MnFeCo (space group I4mm, tetragonal); rVV10 (remark: doubtful: the cells may be in different spin or electronic states, so their differences needn't come from the stated change); total magnetic moment: 1.01 μB per formula unit
Rb6Na2Nb2O9 (space group P-1, triclinic); LDA; magnetic moment per formula unit: 0.00 μB